First-principles data

PBEsol predicts that FeZr₂ in I4/mcm has a cell volume V of 215.5 Å³ and a number of formula units Z of 4. PET-MAD-S 1.6 (machine-learned potential) gives rock-salt SrSe in Fm-3m a cell volume V of 246.5 Å³, a number of atoms in the cell of 8 and a volume per atom of 30.81 Å³. r2SCAN predicts that AgSbSn in P4/nmm has a cell volume V (6 atoms) of 152.0 Å³. GFN1-xTB (tight binding) gives S₈TaW₃ in Imm2 a cell volume V (Z = 2) of 404.2 Å³. r²SCAN+SOC gives NbMo5PtAl in Pmm2 a cell volume V of 125.0 Å³ and a number of formula units Z of 1. PET-OMat-S (machine-learned potential) predicts that CdHg₂Mg₂S₂Te₃ in Cm has a cell volume V (20 atoms) of 622.3 Å³. PBEsol gives O₆SnSr₂Ti in Fm3̄m a cell volume V (40 atoms) of 503.2 Å³. MS2 predicts that In₃Ru in P4₂/mnm has a cell volume V (16 atoms) of 353.4 Å³ and a volume per atom of 22.09 Å³. PBE gives Tm4CrGa6Sn6 in Im-3m a cell volume V of 740.5 Å³ and a number of formula units Z of 2. PBE+D3(BJ) gives GeN₄SiZn₂ in Pc a cell volume V of 175.5 Å³ and a number of formula units Z of 2. r2SCAN predicts that GaPt₂Sc₄ in R3̄m has a cell volume V (hexagonal axes, Z = 3) of 415.4 Å³. LDA gives C₂SiSn in P4̄m2 a cell volume V of 49.80 Å³ and a number of formula units Z of 1. PBE0 gives AlO₂₁Si₆Y₅ in P1 a cell volume V (Z = 1) of 401.6 Å³ and a volume per atom of 12.17 Å³. PET-OMAD-S (machine-learned potential) predicts that O₄WZn in I4₁/a has a cell volume V (Z = 4) of 263.0 Å³. r²SCAN+rVV10 predicts that AgAsInO₅ in P1̄ has a cell volume V of 207.2 Å³ and a number of formula units Z of 2. PBEsol gives CrCuTe₄ in P2/m a cell volume V of 147.6 Å³ and a number of atoms in the cell of 6. rVV10 predicts that O₃Pt₂S₃Si₂ in Cm has a cell volume V (Z = 2) of 338.5 Å³. PET-MAD-S 1.6 (machine-learned potential) predicts that Ga3AsSb2 in P-3m1 has a cell volume V (Z = 1) of 131.8 Å³ and a volume per atom of 21.96 Å³. PBEsol gives Au₃Co₃Fe in R3m a cell volume V (hexagonal axes) of 289.0 Å³ and a number of formula units Z of 3. PBEsol predicts that CuPd₂Sn in P4/mmm has a cell volume V (4 atoms) of 60.30 Å³. PBEsol gives AsCuNa₅Sb in R3m a cell volume V (hexagonal axes) of 581.5 Å³ and a number of formula units Z of 3. PBE+D3(BJ) predicts that InGaO2 in R3m has a cell volume V (hexagonal axes) of 182.1 Å³, a number of formula units Z of 3 and a volume per atom of 15.17 Å³. PBEsol gives O₈PbZr₃ in I4̄2m a cell volume V of 277.9 Å³ and a number of atoms in the cell of 24. HSE06 predicts that Ba₅MgO₁₅Sc₂W₂ in R3̄m has a cell volume V (hexagonal axes, 75 atoms) of 1025 Å³. EAM (force field) gives Ag₇Cu₃ in P4/mmm a cell volume V (10 atoms) of 154.7 Å³. PBEsol predicts that fcc Sn (remark: doubtful: the k-mesh, or the interpolation on it, may be too coarse) has a cell volume V (4 atoms) of 105.1 Å³ and a volume per atom of 26.27 Å³. r2SCAN gives Sc2IrSi in P21/m a cell volume V of 143.0 Å³ and a number of formula units Z of 2. r²SCAN+U+rVV10 gives KNiPO₄·3H₂O in P3 a cell volume V (Z = 1) of 137.3 Å³. HSE06 predicts that K₂O₂Pd in Immm has a cell volume V of 163.3 Å³ and a number of atoms in the cell of 10. r2SCAN predicts that LiRuPdGe in Pnma has a cell volume V (Z = 4) of 207.5 Å³ and a volume per atom of 12.97 Å³. r2SCAN gives Ge₂PdTi₂ in C2/m a cell volume V (20 atoms) of 320.0 Å³ and a volume per atom of 16.00 Å³. r²SCAN+D4 predicts that C₆H₂F₄ in P2₁/c has a cell volume V (24 atoms) of 262.3 Å³ and a volume per atom of 10.93 Å³.